Simulation summary

double perovskite La2MgO6Zr, temperature: 300 by PET-OMat, anharmonic (SCPH), static frequency at 300 K, on a structure that the potential relaxed and DFT didn't => static frequency of the lowest Γ-point optical phonon at 300 K from SCPH with a machine-learned potential 82 cm^-1
AcF6Tl in R-3, No. 148, temperature: 300 by PET-MAD, anharmonic (SCPH), static frequency at 300 K (on a structure that the potential relaxed and DFT didn't) => static frequency of the lowest Γ-point optical phonon at 300 K from SCPH with a machine-learned potential 87 cm^-1
Ag2BaSiTe4 in I222, No. 23, temperature: 300 by PET-OMAD, anharmonic (SCPH), static frequency at 300 K (on a structure that the potential relaxed and DFT didn't) => static frequency of the lowest Γ-point optical phonon at 300 K from SCPH with a machine-learned potential 18 cm^-1